{"compound": "Ge3N4", "space_group": "I-43d", "method": "PET-OMat-S (machine-learned potential)", "volume of the conventional unit cell (Z = 4) [Å³]": 326.1, "volume per atom [Å³]": 11.65}
{"compound": "Nb2NiS4", "space_group": "P-1", "method": "PET-OMat-S (machine-learned potential)", "volume of the conventional unit cell [Å³]": 116.1, "number of atoms in the cell": 7}
{"compound": "CdInGaSiO6", "space_group": "R3", "method": "WC", "volume of the conventional unit cell (hexagonal axes) [Å³]": 324.5, "number of formula units Z": 3, "volume per atom [Å³]": 10.82}
{"compound": "L12 ScIn3", "method": "r2SCAN", "volume of the conventional unit cell [Å³]": 90.60, "number of atoms in the cell": 4}
{"compound": "Lu(TeO3)F", "space_group": "P2_1/m", "method": "r2SCAN", "volume of the conventional unit cell (12 atoms) [Å³]": 202.1, "volume per atom [Å³]": 16.84}
{"compound": "ScIn2AlN4", "space_group": "Cmmm", "method": "rSCAN", "volume of the conventional unit cell [Å³]": 180.9, "number of formula units Z": 2}
{"compound": "Li4Sr3SnGeN6", "space_group": "Cm", "method": "HSE06", "volume of the conventional unit cell (30 atoms) [Å³]": 408.8, "volume per atom [Å³]": 13.63}
{"compound": "Cu7Ge", "space_group": "Pmn21", "method": "r2SCAN", "volume of the conventional unit cell (16 atoms) [Å³]": 189.6}
{"compound": "CaB2C6", "space_group": "Amm2", "method": "r2SCAN+rVV10", "volume of the conventional unit cell (18 atoms) [Å³]": 204.5}
{"compound": "Cs2ZnSb4", "space_group": "I-42d", "method": "PBE", "volume of the conventional unit cell (28 atoms) [Å³]": 1098}
{"compound": "Ta5Ti3C4", "space_group": "Cm", "method": "r2SCAN+SOC", "volume of the conventional unit cell (24 atoms) [Å³]": 323.9}
{"compound": "SnFCl", "space_group": "P4/nmm", "method": "r2SCAN", "volume of the conventional unit cell (6 atoms) [Å³]": 117.9}
{"compound": "Ge2TeSe6", "space_group": "C2/m", "method": "r2SCAN+rVV10", "volume of the conventional unit cell (Z = 2) [Å³]": 443.4, "volume per atom [Å³]": 24.63}
{"compound": "TiGeAs", "space_group": "I4mm", "method": "r2SCAN", "volume of the conventional unit cell (6 atoms) [Å³]": 96.06}
{"compound": "Ca3PaHf3TaO14", "space_group": "R-3m", "method": "r2SCAN", "volume of the conventional unit cell (hexagonal axes) [Å³]": 866.6, "number of formula units Z": 3}
{"compound": "BaSrCd4Ag2Zn2", "space_group": "Amm2", "method": "SOGGA", "volume of the conventional unit cell (20 atoms) [Å³]": 472.7}
{"compound": "Ga2O3", "space_group": "P-3m1", "method": "CHGNet 0.3.0 (machine-learned potential)", "remark": "doubtful: it relaxed to a cell whose proportions differ from the given one's by over 8%", "volume of the conventional unit cell (Z = 1) [Å³]": 63.84}
{"compound": "Ru3Zn", "space_group": "P-6m2", "method": "PET-OMat-S (machine-learned potential)", "volume of the conventional unit cell [Å³]": 55.74, "number of atoms in the cell": 4}
{"compound": "BeZn3Te4", "space_group": "P3m1", "method": "PET-OMAD-S+D3(BJ) (machine-learned potential)", "volume of the conventional unit cell (8 atoms) [Å³]": 204.5, "volume per atom [Å³]": 25.57}
{"compound": "NaTaW2N4", "space_group": "P6_3/mmc", "method": "r2SCAN", "volume of the conventional unit cell (Z = 2) [Å³]": 169.6}
{"compound": "BaAu5", "space_group": "P6/mmm", "method": "r2SCAN+rVV10", "volume of the conventional unit cell [Å³]": 130.7, "number of formula units Z": 1}
{"compound": "YScNb2Ge2", "space_group": "P4mm", "method": "HSE06", "volume of the conventional unit cell [Å³]": 120.5, "number of atoms in the cell": 6, "volume per atom [Å³]": 20.08}
{"compound": "HgCdSSe", "space_group": "Pmm2", "method": "revPBE", "volume of the conventional unit cell [Å³]": 117.5, "number of formula units Z": 1}
{"compound": "Zr2N", "space_group": "P42/mnm", "method": "PET-OMat-S (machine-learned potential)", "volume of the conventional unit cell (Z = 2) [Å³]": 96.99}
{"compound": "Hg3ZnSe2Te2", "space_group": "R3m", "method": "Stillinger-Weber (force field)", "volume of the conventional unit cell (hexagonal axes) [Å³]": 701.8, "number of atoms in the cell": 24, "volume per atom [Å³]": 29.24}
{"compound": "Sr2NiCu", "space_group": "R3m", "method": "optB88-vdW", "volume of the conventional unit cell (hexagonal axes, 12 atoms) [Å³]": 344.8}
{"compound": "Cd2OSe", "space_group": "Cmc21", "method": "r2SCAN", "volume of the conventional unit cell [Å³]": 325.3, "number of formula units Z": 4}
{"compound": "In4Ga4Se6TeS", "space_group": "Amm2", "method": "PBE", "volume of the conventional unit cell (32 atoms) [Å³]": 864.8}
{"compound": "NbRh2Zn", "space_group": "Fmmm", "method": "r2SCAN", "volume of the conventional unit cell (Z = 4) [Å³]": 232.9, "volume per atom [Å³]": 14.56}
{"compound": "LaMoGe3", "space_group": "P6_3/mmc", "method": "MACE-MPA-0 (machine-learned potential)", "volume of the conventional unit cell [Å³]": 200.6, "number of formula units Z": 2, "volume per atom [Å³]": 20.06}
{"compound": "ZrZn2Ga", "space_group": "P63/mmc", "method": "r2SCAN", "volume of the conventional unit cell (Z = 2) [Å³]": 134.3}
{"compound": "In2AlGaSe4", "space_group": "P1", "method": "PET-OMat-S (machine-learned potential)", "volume of the conventional unit cell [Å³]": 234.9, "number of atoms in the cell": 8}